Compound	Symmetry	Theory	Result
Al<sub>2</sub>Zn<sub>3</sub>Te<sub>6</sub>	#146	r2SCAN+rVV10	unit cell volume (hexagonal axes, Z = 3) 985.1 Å³
ordered Ga<sub>0.6</sub>Al<sub>0.4</sub>P<sub>0.4</sub>As<sub>0.6</sub>	#44	PBE	cell volume V (20 atoms) 449.6 Å³; volume per atom 22.48 Å³